BaSnGeAs2 in P42mc, no. 105, temperature: 300 by Boltzmann equation in r²SCAN => directionally averaged lattice thermal conductivity κL at 300 K from the r2SCAN phonon BTE 0.89 W/mK, 300 K lattice thermal conductivity (LTC) in the lowest-κ direction from r2SCAN Boltzmann transport calculations 0.84 W/mK, κL anisotropy (max/min) at 300 K from the r²SCAN phonon BTE 1.09, mean relative phonon linewidth at 300 K (BTE, r2SCAN) 2.35 %, off-diagonal fraction κOD/κL at 300 K (BTE, r2SCAN) 14.37 %
SrThAsP in R3m, no. 160, temperature: 300, grain: 50 by Boltzmann equation in r²SCAN+rVV10 => directionally averaged lattice thermal conductivity κL at 300 K from the r2SCAN phonon BTE 7.65 W/mK, 300 K lattice thermal conductivity (LTC) in the lowest-κ direction from r2SCAN Boltzmann transport calculations 5.53 W/mK, κL anisotropy (max/min) at 300 K from the r²SCAN phonon BTE 1.58, mean relative phonon linewidth at 300 K (BTE, r2SCAN) 0.85 %, off-diagonal fraction κOD/κL at 300 K (BTE, r2SCAN) 0.74 %, orientationally averaged lattice contribution to the thermal conductivity for a crystallite size of 50 nm at 300 K (vdW-corrected r2SCAN) 3.8 W/mK